Compound; Symmetry; System; experiment; Method; Remark; Result
RhMn2S6; C2/m, no. 12; -; -; r²SCAN+rVV10; -; "zz component of the Mn electric-field-gradient tensor in its principal axis system 0.42 ×10²¹ V/m²; (V_xx − V_yy)/V_zz at the Mn site 0.89; Mn quadrupolar coupling constant C_Q (absolute value) 3.31 MHz; highest-frequency Mn NQR line 0.892 MHz; zz component of the Rh electric-field-gradient tensor in its principal axis system 2.89 ×10²¹ V/m²; (V_xx − V_yy)/V_zz at the Rh site 0.43"
Nb3CN2; Cm, no. 8; -; -; PET-OMAD-S (machine-learned potential); -; formation energy -1.0 eV atom⁻¹
CdSe; R3m, no. 160; -; CdSe (P63mc): hole mass = 0.6 m_e; r²SCAN+rVV10; -; "electron effective mass for density of states calculations 0.099 m_0; conduction band effective density of states N_c at 300 K 7.8e+17 per cm³; spacing of the two lowest CBs 1.61 eV; hole effective mass m_p* 1.0 m_0; m_h* (DOS) 1.7 m_0; effective density of states in the valence band at 300 K 5.7e+19 per cm³"
Cu2HgSiSe4(010)/CaF2(111); -; -; -; r²SCAN+rVV10; -; "work of separation W_sep 0.293 J/m^2; shortest distance across the interface 2.38 Å; interface dipole potential step ΔV 0.499 eV"
Hg2Rb3Cl2F5; I4/mmm, no. 139; -; -; HSE06 hybrid DFT; -; theoretical energy gap 3.0 eV
olivine-type TmNaGeO4; -; -; -; r2SCAN meta-GGA; -; "one-dimensional rms displacement of Na atoms at 0 K 0.063 Å; one-dimensional rms displacement of Tm atoms at 0 K 0.030 Å; one-dimensional rms displacement of Ge atoms at 0 K 0.035 Å; one-dimensional rms displacement of O atoms at 0 K 0.057 Å"
NbZr3C4; R-3m, no. 166; -; -; DFT (PBEsol); -; "weighted surface energy γ̄ (Wulff shape) 1.685 J/m^2; Wulff area ratio A_{hkl}/A_total for the dominant form 100 %; equilibrium crystal shape (ECS) flatness 1; elongation of the Wulff shape 1; ECS sphericity 0.81; formation energy at a particle size of 5 nm -0.665 eV atom⁻¹"
LaRhNi; Imma; -; -; MGGAC; -; density of states within about 0.2 eV of the Fermi energy 0.619 states/eV per atom
Ga2PtIr; P4/mmm, no. 123; -; -; r2SCAN meta-GGA; -; "interband imaginary permittivity ε″ at 3 eV 12; interband imaginary permittivity ε″ at 5 eV 6.2"
RuNaCl6; R-3m, no. 166; -; -; r²SCAN+rVV10; -; "nearest-neighbour bond length d(Ru–Cl) 2.30 Å; nearest-neighbour bond length d(Na–Cl) 2.92 Å"
Sc2Sm2BaO7; P4_2/mnm, no. 136; -; -; r2SCAN meta-GGA; 4f levels left out; "E above hull 0.0 meV per atom; ρ_calc 6.32 g/cm3"
Cd4HgSe5; R3m, no. 160; 300 K; -; r²SCAN+rVV10; -; "lattice thermal conductivity (κ_l) along [100] 1.6 W/m-K; κ_ph ∥ b 1.6 W/m-K; lattice thermal conductivity along the c axis 0.93 W/m-K"
RbPO3; P2_1/c, no. 14; -; -; r²SCAN shifted to the HSE06 gap; -; "direct-transition absorption onset at α = 1 × 10⁴ cm⁻¹ 7.75 eV; theoretical absorption threshold measured from the band-gap energy 0.61 eV; direct-transition absorption onset at α = 10 × 10⁴ cm⁻¹ 8.98 eV; linear absorption coefficient (direct transitions, 589 nm) 0.00 per μm; η_max of an ideal 0.5 μm thick solar cell (direct transitions only) 0.0 %"
V6MnFe5; Immm; -; -; r2SCAN meta-GGA; -; "orbital-resolved DOS at E_F for V 3d (eV⁻¹ per V atom) 0.68; orbital-resolved DOS at E_F for Mn 3d (eV⁻¹ per Mn atom) 0.29; orbital-resolved DOS at E_F for Fe 3d (eV⁻¹ per Fe atom) 0.44"
C15H12Br2N2O3; Cc; -; -; r²SCAN+rVV10; -; energy separation ΔE to the next valence band 0.00 eV
Zn4BeS5; I-4m2, no. 119; -; -; DFT (PBEsol); -; incompressibility 82 GPa